Simulation summary

Within r2SCAN+U, SrCo2(AsO4)2 (R-3) is found to have a magnetic moment at the Co site of 2.61 μ_B.

Within r2SCAN+U, potassium indium plutonium chloride (KIn2PuCl6) (C2) is found to have a magnetic moment at the Pu site of 4.71 μ_B.